the strontium chromium oxide SrCrO4 (space group P21/c) was studied in r2SCAN, where its ε_∞ equals 3.38, its lattice contribution to the static dielectric constant equals 5.66, its refraction index equals 1.84, its n_max − n_min equals 0.075, its below-gap reflectance equals 0.087 and its electronic dipole polarizability equals 9.08 Å³ per formula unit. As measured, it has a refractive index of 2.01. Within r2SCAN, ZrTiCSe (space group P63mc) is found to have a (ρλ)_max (worst transport axis) of 53.5 ×10⁻¹⁶ Ω m². BaCrO4 (space group Pnma) was studied in r2SCAN, where its stiffness matrix element C44 equals 1.5 GPa, its stiffness matrix element C55 equals 29.2 GPa and its stiffness matrix element C66 equals 18.0 GPa. CoTeSe (space group P213) was studied in r2SCAN, where its d_NN(Co–Se) equals 2.51 Å and its d_NN(Co–Te) equals 2.59 Å. Within PBEsol, intermetallic CaRuZn2 (space group P4/mmm) is found to have a frequency of the lowest Γ-point optical mode (negative values denote imaginary frequencies) of 141.8 cm-1. the lithium praseodymium copper oxide LiPr4CuO8 (space group Cmmm) was studied in r2SCAN, where its electron effective mass along the c axis equals 2.0 m_0 and its electron effective mass along a equals 2.2 m_0. Within r2SCAN, intermetallic RhPdPt4 (space group Fddd) is found to have a Rh quadrupolar asymmetry parameter η_Q of 0.92, a principal component of the electric field gradient at the palladium site of 1.19 ×10²¹ V/m², a Pd quadrupolar coupling magnitude of 19.1 MHz and a highest NQR transition frequency for Pd of 5.72 MHz. BaAl2Ge2O8 (space group P21/c) was studied in HSE06, where its calculated direct band gap equals 5.95 eV and its calculated E_g (with SOC) equals 5.95 eV. the lead titanium oxide PbTiO3 (space group P21/m) (at 300 K) was studied in r2SCAN, where its κ_L along a in a single 100 nm grain equals 1.8 W/(m·K), its intragranular κ_lat along the b axis (grain size 100 nm) equals 3.3 W/(m·K) and its intragranular κ_lat along the c axis (grain size 100 nm) equals 1.2 W/(m·K). the gadolinium zirconium antimonide GdZrSb (space group I4/mmm) was studied in r2SCAN, where its bulk modulus B equals 79 GPa. CdZn5S4Se2 (space group P3m1) (+2.25% shear strain between [11-20] and [1-100]) was studied in PET-MAD-S 1.6 (machine-learned potential), where its frequency of the lowest Γ-point optical mode (negative values denote imaginary frequencies) equals 27.33 cm-1. InGaSeTe (space group P3m1) (-0.5% biaxial strain in the (0001) plane) was studied in rVV10, where its mean atomic volume equals 31 Å^3/atom. Within r2SCAN+U, the iridium vanadium oxide IrV2O5 (space group Pm) (remark: the magnetic order is undecided) is found to have a maximum magnetic moment on an individual atom of 0.87 μB, a μ_0M of 0.29 T, an absolute DOS spin polarization at E_F of 3 % and an energy of the lowest non-ferromagnetic order relative to the ferromagnetic state of 0.0 meV per magnetic atom. Within r2SCAN, DyOF (space group R-3m) is found to have a ΔE_f of -4.3 eV per atom. the calcium molybdenum rhenium oxide Ca3MoRe4O20 (space group Cc) was studied in r2SCAN, where its modulus of elasticity in shear equals 22 GPa and its E-modulus equals 56 GPa. the manganese gallium aluminum selenide MnGaAlSe4 (space group I-4) was studied in r2SCAN+rVV10 and HSE06, where its ε_∞ equals 5.75, its lattice contribution to the static dielectric constant equals 2.57, its refraction index equals 2.40, its n_max − n_min equals 0.027, its below-gap reflectance equals 0.169 and its electronic dipole polarizability equals 25.3 Å³ per formula unit. Within r2SCAN, intermetallic ZrPd8Zn2 (space group C2/m) is found to have a bare Drude plasma energy of 3.27 eV, a lowest unscreened intraband plasma energy over electric-field directions of 2.84 eV, a plasmonic figure of merit −ε′/ε″ at 633 nm of 0.13, a solar-weighted absorptance of an optically thick sample of 38 %, a luminous transmittance of a 10 nm thick film of 20 % and a width of the energy range where the principal components of Re ε differ in sign of 0.00 eV. Within r2SCAN+rVV10 with HSE06 band edges, Va_Se in cesium erbium zinc selenide CsErZnSe3 (space group Cmcm) (site 8f at 0 0.38 0.56, in the growth that favours it most) (remark: further charges may be stable) is found to have an E_form (E_F at midgap) of 1.62 eV. Within the study of a defect (r2SCAN, along one configuration coordinate), As_O in Ba3Te2O9 (space group P63/mmc) is found to have a full width at half maximum of the defect emission at 300 K of 0.60 eV and a total Huang-Rhys (HR) factor of the defect centre of 26.7. Y2C3N6 (space group C2/m) was studied in HSE06, where its mean atomic volume equals 13 Å^3/atom. Within r2SCAN+rVV10, C14H9Cl2N (space group P-1) is found to have a convex hull distance ΔE_hull of 222 meV atom⁻¹, a cohesive energy per atom of 5.29 eV per atom and a theoretical density of 1.58 g/cc. Within r2SCAN, the strontium nickel germanide SrNiGe (space group Pnma) is found to have a Ni quadrupolar coupling magnitude of 11.4 MHz, a highest NQR transition frequency for Ni of 6.00 MHz, a principal component of the electric field gradient at the germanium site of -11.6 ×10²¹ V/m², a Ge quadrupolar asymmetry parameter η_Q of 0.87, a Ge quadrupolar coupling magnitude of 54.8 MHz and a highest NQR transition frequency for Ge of 8.55 MHz. the bismuth gallium oxide BiGa2O6 (space group P42/mnm) was studied in r2SCAN (remark: the magnetic order is undecided), where its maximum magnetic moment on an individual atom equals 0.20 μB, its μ_0M equals 0.11 T, its absolute DOS spin polarization at E_F equals 98 % and its energy of the lowest non-ferromagnetic order relative to the ferromagnetic state equals 4 meV per magnetic atom. CaLaMnMoO6 (space group Pc) was studied in r2SCAN+U, where its bulk modulus B equals 147 GPa. the magnesium cobalt manganese oxide MgCoMn3O8 (space group R-3m) was studied in r2SCAN+U, where its m*_DOS (electrons) equals 2.2 m_0, its effective DOS N_c (T = 300 K) equals 8e+19 per cm³, its energy difference from the first conduction band to the next with the same spin equals 0.01 eV, its energy of the opposite-spin conduction band minimum above the CBM equals 0.55 eV, its hole effective mass equals 3.9 m_0 and its hole DOS effective mass equals 4.1 m_0. La2RuIr3Si4 (space group P-4m2) was studied in r2SCAN, where its reflectance at 450 nm equals 42 %, its reflectance at 550 nm equals 40 %, its reflectance at 633 nm equals 42 % and its reflectance at 650 nm equals 43 %. Within MACE-MPA-0 (machine-learned potential), intermetallic Fe5RhCu2 (space group I4/mmm) is found to have a mean atomic volume of 12 Å^3/atom. The (B_Mg + H_i) complex in periclase (MgO) was studied in HSE06, where its spin magnetic moment in the +2 charge state equals 0 μB and its spin magnetic moment in the 0 charge state equals 0 μB. Within r2SCAN, CaSc5Ga6 (space group C2/m) is found to have a N_3d(E_F) of Ca in states/(eV·Ca atom) of 0.24, a N_3d(E_F) of Sc in states/(eV·Sc atom) of 0.78, a N_4s(E_F) of Ga in states/(eV·Ga atom) of 0.039 and a N_4p(E_F) of Ga in states/(eV·Ga atom) of 0.21. intermetallic Mg2Pt3Al2 (space group R-3m) was studied in r2SCAN, where its modulus of elasticity in shear equals 71.1 GPa, its E-modulus equals 181 GPa, its Poisson ratio (ν) equals 0.27, its theoretical density equals 9.99 g/cc, its modulus of hydrostatic compression equals 130 GPa and its Ranganathan–Ostoja-Starzewski anisotropy index equals 0.11. Al2Te5 (space group C2/m) (at 300 K) was studied in r2SCAN+rVV10, where its median velocity of phonons carrying heat along the worst-conducting direction equals 0.86 km/s and its median relaxation time τ of the heat carriers in the most thermally resistive direction equals 38 ps. Within r2SCAN, intermetallic ZrNiZnAl (space group F-43m) is found to have a Drude plasma frequency of 5.07 eV, an rms electron group velocity at E_F of 6.43 ×10⁵ m/s and a product of electrical resistivity ρ and carrier mean free path λ of 12.5 ×10⁻¹⁶ Ω m².